First-principles data

ordered Ta0.5Nb0.5SiSb (P4mm, #99)
functional: r²SCAN
number of 5d electrons per tantalum atom in filled states: 4.4
Ta 5d-band center vs. E_F (occupied states): -3.01 eV
number of 4d electrons per niobium atom in filled states: 4.6
Nb 4d-band center vs. E_F (occupied states): -2.87 eV
number of 3p electrons per silicon atom in filled states: 2.7
Si 3p-band center vs. E_F (occupied states): -4.35 eV

Y3MgCu3 (Cmcm)
functional: r²SCAN
number of 4d electrons per yttrium atom in filled states: 2.2
Y 4d-band center vs. E_F (occupied states): -1.75 eV
number of 3d electrons per copper atom in filled states: 9.7
Cu 3d-band center vs. E_F (occupied states): -3.30 eV

Cs4AtBr3 (Cmmm, #65)
functional: r2SCAN+rVV10
number of 5p electrons per cesium atom in filled states: 6.0
VBM-referenced center of mass of the occupied Cs 5p partial DOS: -6.99 eV
number of 6p electrons per astatine atom in filled states: 5.7
VBM-referenced center of mass of the occupied At 6p partial DOS: -0.25 eV
number of 4p electrons per bromine atom in filled states: 5.8
VBM-referenced center of mass of the occupied Br 4p partial DOS: -0.95 eV

Nb2Se9 (C2/c, #15)
functional: r2SCAN+rVV10
number of 4d electrons per niobium atom in filled states: 4.1
VBM-referenced center of mass of the occupied Nb 4d partial DOS: -2.69 eV
number of 4p electrons per selenium atom in filled states: 4.2
VBM-referenced center of mass of the occupied Se 4p partial DOS: -3.35 eV

La2AuGa3Al4 (P-4m2, #115)
functional: r²SCAN
number of 4s electrons per gallium atom in filled states: 1.0
Ga 4s-band center vs. E_F (occupied states): -7.24 eV
number of 4p electrons per gallium atom in filled states: 2.3
Ga 4p-band center vs. E_F (occupied states): -3.34 eV
number of 3p electrons per aluminum atom in filled states: 2.0
Al 3p-band center vs. E_F (occupied states): -3.72 eV

BaYZn4 (P6/mmm, #191)
functional: r²SCAN
number of 5p electrons per barium atom in filled states: 6.0
Ba 5p-band center vs. E_F (occupied states): -14.07 eV
number of 4d electrons per yttrium atom in filled states: 3.0
Y 4d-band center vs. E_F (occupied states): -1.89 eV
number of 3d electrons per zinc atom in filled states: 10
Zn 3d-band center vs. E_F (occupied states): -7.15 eV

Cs2NaAsBr6 (Fm-3m, #225)
functional: r2SCAN+rVV10
number of 5p electrons per cesium atom in filled states: 6.0
VBM-referenced center of mass of the occupied Cs 5p partial DOS: -6.77 eV
number of 4s electrons per arsenic atom in filled states: 2.0
VBM-referenced center of mass of the occupied As 4s partial DOS: -9.29 eV
number of 4p electrons per arsenic atom in filled states: 2.3
number of 4p electrons per bromine atom in filled states: 5.5

K3In3RuO8 (R-3m, #166)
functional: r²SCAN
number of 4d electrons per ruthenium atom in filled states: 5.8
VBM-referenced center of mass of the occupied Ru 4d partial DOS: -3.65 eV
number of 2p electrons per oxygen atom in filled states: 5.0
VBM-referenced center of mass of the occupied O 2p partial DOS: -3.59 eV

Nd3SbO7 (Cmcm)
functional: r²SCAN
number of 2p electrons per oxygen atom in filled states: 4.9
VBM-referenced center of mass of the occupied O 2p partial DOS: -1.89 eV

AgAu3Zn8 (Fmmm, #69)
functional: r²SCAN
number of 4d electrons per silver atom in filled states: 9.9
Ag 4d-band center vs. E_F (occupied states): -5.33 eV
number of 5d electrons per gold atom in filled states: 9.8
Au 5d-band center vs. E_F (occupied states): -5.03 eV
number of 3d electrons per zinc atom in filled states: 10
Zn 3d-band center vs. E_F (occupied states): -7.54 eV

Zr5RuRh4 (P4/mmm, #123)
functional: r²SCAN
number of 4d electrons per zirconium atom in filled states: 2.9
Zr 4d-band center vs. E_F (occupied states): -3.07 eV
number of 4d electrons per ruthenium atom in filled states: 7.4
Ru 4d-band center vs. E_F (occupied states): -2.93 eV
number of 4d electrons per rhodium atom in filled states: 8.3
Rh 4d-band center vs. E_F (occupied states): -3.27 eV

Cr3RuIr4 (Pmma, #51)
functional: r²SCAN
number of 3d electrons per chromium atom in filled states: 5.0
Cr 3d-band center vs. E_F (occupied states): -2.15 eV
number of 4d electrons per ruthenium atom in filled states: 7.2
Ru 4d-band center vs. E_F (occupied states): -3.25 eV
number of 5d electrons per iridium atom in filled states: 7.9
Ir 5d-band center vs. E_F (occupied states): -3.48 eV

Ac4NiRhBr2 (P2/m, #10)
functional: r2SCAN+rVV10
number of 4d electrons per rhodium atom in filled states: 8.3
Rh 4d-band center vs. E_F (occupied states): -2.89 eV
number of 4p electrons per bromine atom in filled states: 5.3
Br 4p-band center vs. E_F (occupied states): -5.82 eV

Ba3ZnSb2O9 (P-3m1)
functional: r²SCAN
number of 5p electrons per barium atom in filled states: 5.9
VBM-referenced center of mass of the occupied Ba 5p partial DOS: -10.16 eV
number of 3d electrons per zinc atom in filled states: 10
VBM-referenced center of mass of the occupied Zn 3d partial DOS: -4.24 eV
number of 5s electrons per antimony atom in filled states: 0.7
VBM-referenced center of mass of the occupied Sb 5s partial DOS: -8.01 eV

Cs2RuO4 (Pnma, #62)
functional: r²SCAN
number of 5p electrons per cesium atom in filled states: 5.9
VBM-referenced center of mass of the occupied Cs 5p partial DOS: -8.17 eV
number of 4d electrons per ruthenium atom in filled states: 5.5
VBM-referenced center of mass of the occupied Ru 4d partial DOS: -5.65 eV
number of 2p electrons per oxygen atom in filled states: 4.8
VBM-referenced center of mass of the occupied O 2p partial DOS: -3.69 eV

TlIBr2 (R-3m)
functional: r2SCAN+rVV10
number of 6s electrons per thallium atom in filled states: 2.0
VBM-referenced center of mass of the occupied Tl 6s partial DOS: -3.76 eV
number of 6p electrons per thallium atom in filled states: 0.8
number of 5p electrons per iodine atom in filled states: 4.9
VBM-referenced center of mass of the occupied I 5p partial DOS: -1.25 eV
number of 4p electrons per bromine atom in filled states: 5.3

ScCrMnC2 (C2/m, #12)
functional: r²SCAN
number of 2p electrons per carbon atom in filled states: 3.4
C 2p-band center vs. E_F (occupied states): -4.20 eV

K2RuONI5 (Pnma, #62)
functional: r2SCAN+rVV10
number of 3p electrons per potassium atom in filled states: 6.0
VBM-referenced center of mass of the occupied K 3p partial DOS: -13.10 eV
number of 4d electrons per ruthenium atom in filled states: 6.8
VBM-referenced center of mass of the occupied Ru 4d partial DOS: -2.52 eV
number of 2p electrons per oxygen atom in filled states: 3.9
VBM-referenced center of mass of the occupied O 2p partial DOS: -7.27 eV

TlBiMnF6 (P-31c, #163)
functional: r2SCAN+U
number of 6p electrons per bismuth atom in filled states: 1.0
VBM-referenced center of mass of the occupied Bi 6p partial DOS: -5.25 eV
number of 3d electrons per manganese atom in filled states: 5.1
VBM-referenced center of mass of the occupied Mn 3d partial DOS: -1.72 eV
number of 2p electrons per fluorine atom in filled states: 5.7
VBM-referenced center of mass of the occupied F 2p partial DOS: -4.10 eV

KHgRhF6 (Imma, #74)
functional: r²SCAN
number of 3p electrons per potassium atom in filled states: 6.0
VBM-referenced center of mass of the occupied K 3p partial DOS: -12.49 eV
number of 5d electrons per mercury atom in filled states: 9.9
VBM-referenced center of mass of the occupied Hg 5d partial DOS: -5.38 eV
number of 4d electrons per rhodium atom in filled states: 7.0
VBM-referenced center of mass of the occupied Rh 4d partial DOS: -1.99 eV

CoPt3 (P4/mmm, #123)
functional: r²SCAN
number of 3d electrons per cobalt atom in filled states: 7.6
Co 3d-band center vs. E_F (occupied states): -2.82 eV
number of 5d electrons per platinum atom in filled states: 9.0
Pt 5d-band center vs. E_F (occupied states): -3.43 eV

LaNiSi2 (Cmcm)
functional: r²SCAN
number of 3p electrons per silicon atom in filled states: 2.9
Si 3p-band center vs. E_F (occupied states): -3.27 eV

C30H24Cl6N4O8Zn2 (P-1)
functional: r2SCAN+rVV10
number of 2p electrons per carbon atom in filled states: 2.6
VBM-referenced center of mass of the occupied C 2p partial DOS: -5.75 eV
number of 2p electrons per oxygen atom in filled states: 4.8
VBM-referenced center of mass of the occupied O 2p partial DOS: -4.14 eV
number of 3p electrons per chlorine atom in filled states: 5.1
VBM-referenced center of mass of the occupied Cl 3p partial DOS: -3.74 eV

Ba6RhAu2In (R3, #146)
functional: r²SCAN
number of 5p electrons per barium atom in filled states: 6.0
Ba 5p-band center vs. E_F (occupied states): -14.30 eV
number of 4d electrons per rhodium atom in filled states: 9.1
Rh 4d-band center vs. E_F (occupied states): -1.78 eV
number of 5d electrons per gold atom in filled states: 9.8
Au 5d-band center vs. E_F (occupied states): -4.65 eV

Cu2NiTe3 (P2_1/m, #11)
functional: r2SCAN+rVV10
number of 5p electrons per tellurium atom in filled states: 4.3
Te 5p-band center vs. E_F (occupied states): -3.32 eV

K2Na3LiI6 (C2/m)
functional: r2SCAN+rVV10
number of 3p electrons per potassium atom in filled states: 6.0
VBM-referenced center of mass of the occupied K 3p partial DOS: -12.39 eV
number of 5p electrons per iodine atom in filled states: 5.7
VBM-referenced center of mass of the occupied I 5p partial DOS: -0.89 eV

Ag2HgSiO4 (Fmm2, #42)
functional: r²SCAN
number of 4d electrons per silver atom in filled states: 9.9
VBM-referenced center of mass of the occupied Ag 4d partial DOS: -1.92 eV
number of 5d electrons per mercury atom in filled states: 9.8
VBM-referenced center of mass of the occupied Hg 5d partial DOS: -5.96 eV
number of 3p electrons per silicon atom in filled states: 0.9
VBM-referenced center of mass of the occupied Si 3p partial DOS: -4.88 eV

CaMgSb2 (Pnma, #62)
functional: r2SCAN+rVV10
number of 5s electrons per antimony atom in filled states: 1.8
Sb 5s-band center vs. E_F (occupied states): -9.31 eV
number of 5p electrons per antimony atom in filled states: 4.3
Sb 5p-band center vs. E_F (occupied states): -2.60 eV

ordered NbRuSb0.5As0.5 (Pm, #6)
functional: r²SCAN
number of 4d electrons per niobium atom in filled states: 4.1
VBM-referenced center of mass of the occupied Nb 4d partial DOS: -2.26 eV
number of 4d electrons per ruthenium atom in filled states: 7.5
VBM-referenced center of mass of the occupied Ru 4d partial DOS: -2.54 eV
number of 5s electrons per antimony atom in filled states: 1.4
VBM-referenced center of mass of the occupied Sb 5s partial DOS: -10.29 eV

Ba3Pt2Au4 (C2/m, #12)
functional: r²SCAN
number of 5p electrons per barium atom in filled states: 6.0
Ba 5p-band center vs. E_F (occupied states): -13.56 eV
number of 5d electrons per platinum atom in filled states: 9.4
Pt 5d-band center vs. E_F (occupied states): -2.26 eV
number of 5d electrons per gold atom in filled states: 9.8
Au 5d-band center vs. E_F (occupied states): -4.34 eV

La3Mg3Ir2Pd (P-62m, #189)
functional: r²SCAN
number of 5d electrons per lanthanum atom in filled states: 2.4
La 5d-band center vs. E_F (occupied states): -2.38 eV
number of 4f electrons per lanthanum atom in filled states: 0.2
La 4f-band center vs. E_F (occupied states): -1.87 eV
number of 5d electrons per iridium atom in filled states: 8.2
Ir 5d-band center vs. E_F (occupied states): -2.35 eV

Pd8Ga2Te (Immm, #71)
functional: r²SCAN
number of 5s electrons per tellurium atom in filled states: 1.7
Te 5s-band center vs. E_F (occupied states): -12.67 eV
number of 5p electrons per tellurium atom in filled states: 3.8
Te 5p-band center vs. E_F (occupied states): -5.34 eV